L21 ScPd₂Ga was studied in DFT (r2SCAN), where its bulk modulus K equals 142 GPa.

CrMnIrSi (F-43m, #216) was studied in DFT (r2SCAN), where its bulk modulus K equals 201 GPa.